| Formula | Space group | Method | Result |
|---|---|---|---|
| monoclinic Pt3Fe2Mn | P2/m | PBE | cell volume 86.02 Å³; number of atoms in the cell 6 |
| cubic PdNi2 | Fd-3m | r2SCAN | cell volume V 290.4 Å³; number of atoms in the cell 24; volume per atom 12.10 Å³ |
| LaAuTl2 | Cmcm | r²SCAN+rVV10 | unit-cell volume 408.2 Å³; number of formula units Z 4; volume per atom 25.51 Å³ |
| monoclinic PuGaTl2Br6 | P21/c | r²SCAN+U | unit cell volume 708.2 Å³; number of formula units Z 2 |
| P-AuBr | - | PBE+D4 | unit cell volume 218.7 Å³; number of atoms in the cell 8 |
| ScCoP | P21/m | r2SCAN | unit-cell volume 246.2 Å³; number of atoms in the cell 18 |
| In2F | P-3m1 | PET-MAD-S 1.6 (machine-learned potential) | unit cell volume 61.95 Å³; number of formula units Z 1 |
| monoclinic GaInTe3 | Cc | PBEsol | cell volume V (20 atoms) 655.6 Å³; volume per atom 32.78 Å³ |
| marcasite FeS2 | - | SevenNet-l3i5 (machine-learned potential) | unit cell volume 81.50 Å³; number of atoms in the cell 6; volume per atom 13.58 Å³ |
| orthorhombic GeRuO4 | P21212 | r2SCAN | unit cell volume 117.8 Å³; number of formula units Z 2 |
| tetragonal ZnAg2Ba2O2Se2 | I4/mmm | PBEsol | conventional cell volume 346.8 Å³; number of atoms in the cell 18 |
| reidite-type HfSiO4 | - | PBEsol | unit cell volume (24 atoms) 231.9 Å³; volume per atom 9.664 Å³ |
| Rb2LiCuCl6 | Fm-3m | r2SCAN | volume of the unit cell 961.2 Å³; number of formula units Z 4 |
| rock-salt KF | - | PET-MAD-S 1.6 (machine-learned potential) | conventional cell volume (8 atoms) 150.6 Å³ |
| orthorhombic NbLi3O3 | Pmn21 | r2SCAN | unit cell volume (70 atoms) 652.4 Å³ |
| 4H-Ag | P63/mmc | PBEsol | cell volume (4 atoms) 66.65 Å³ |